Pd was studied in r²SCAN, where its unit cell volume (4 atoms) equals 59.79 Å³. CFKO$_3$Sr (P-6m2, #187) was studied in PET-OMAD-S (machine-learned potential), where its unit cell volume (7 atoms) equals 111.2 Å³.